First-principles data

Task: estimate the r²SCAN result for orthorhombic P₂Rh (Pnnm).
Answer: daylight through a 10 nm film 30 %, width of hyperbolic range 0.16 eV and mean interband ε2 from 800 to 2500 nm 3.0

Q: What does r²SCAN give for trigonal Cd₃SSe₅Sn₃ (P3m1)?
A: The density is 4.823 g/cm³, the mean distance to the nearest neighbour is 2.713 Å, the lattice constant a is 4.299 Å, the lattice constant c is 24.10 Å and the mean distance from the Sn site to its 4 nearest neighbours is 2.892 Å.

Q: What does MACE-MPA-0 (machine-learned potential) give for orthorhombic Ge₄SiSn (Imm2) (at 4.5 GPa)?
A: The lowest optical phonon at the zone centre (negative if imaginary) is 68.56 cm⁻¹.

Task: estimate the r²SCAN result for tetragonal Mn₃V₄W (P4/mmm) (remark: metallic, and in good metals electrons carry most of the heat).
Answer: bulk over shear modulus 1.20, longitudinal sound speed 5.41 km/s, transverse sound speed 3.40 km/s, mean sound speed 3.74 km/s, Debye temperature 467 K and minimum lattice thermal conductivity 1.2 W/(m K)

Q: What does r²SCAN give for tetragonal BeCN₂ (I4̄2d) (remark: signs depend on the cell's orientation)?
A: The ions' part of the Pockels coefficient (r41) is -0.70 pm/V and the ions' part of the Pockels coefficient (r63) is -0.47 pm/V.

Q: What does r²SCAN+rVV10 give for triclinic C₃₄H₃₈N₄O₂ (P1̄)?
A: The volume is 8.6 Å³ per atom.

Task: estimate the r²SCAN result for rhombohedral P₂ScTi (R3̄m) (at 15 GPa).
Answer: lowest optical phonon at the zone centre (negative if imaginary) 242.6 cm⁻¹

Q: What does r²SCAN+rVV10 give for a (110) slab of tetragonal AgCuHgS₄Si (I4̄)?
A: The surface energy is 0.63 J/m².

Task: estimate the r²SCAN result for tetragonal GeMg₄Si (P4/mmm).
Answer: electrons per atom (filled shells, Ge 4s) 1.7, band centre from the valence band top (filled shells, Ge 4s) -8.59 eV, electrons per atom (filled shells, Ge 4p) 4.7, band centre from the valence band top (filled shells, Ge 4p) -2.27 eV, electrons per atom (filled shells, Si 3p) 4.6 and band centre from the valence band top (filled shells, Si 3p) -2.29 eV

Task: estimate the r²SCAN+rVV10 with HSE06 band edges result for indium monoselenide (0001) (P6₃/mmc)/aluminum tetraoxycarbide (110).
Answer: valence offset (film less substrate) 1.28 eV and conduction offset (film less substrate) -2.81 eV

Task: estimate the r²SCAN result for triclinic CaGe₂O₅.
Answer: energy above hull 0.0 meV/atom, cohesive energy 5.29 eV/atom and density 4.85 g/cm³
Experimentally, CaGe2O5 (phase not stated) has a density of 4.86 g/cm³.

Task: estimate the r²SCAN result for orthorhombic La₂S₅Ti (Pnma).
Answer: hydrostatic bulk modulus 86.7 GPa

Q: What does r²SCAN+U give for monoclinic CaCrO₈P₂ (C2/m) (remark: has imaginary modes; may be too low, without LO-TO splitting)?
A: The highest phonon frequency is 1183 cm-1.

Q: What does r²SCAN give for rhombohedral B₂FeO₆Tl (R3̄)?
A: The bulk modulus is 164 GPa.

Q: What does r²SCAN+U give for monoclinic MoNa₂NpO₆ (P2₁/c)?
A: The magnetisation is 0.28 T.

Q: What does r²SCAN give for monoclinic Ba₂O₁₀P₂U (C2/m)?
A: The energy above hull is 6 meV/atom, the cohesive energy is 6.08 eV/atom, the density is 5.19 g/cm³ and the formation energy with spin-orbit coupling is -3.111 eV/atom.